Compound, Space group, Case, Functional, Spread of the adsorption energy of CO over BEEF-vdW's ensemble [eV]
AgSeY2, "Cmcm, #63", (010) surface, the study of adsorption in BEEF-vdW (on RPBE's structures), 0.17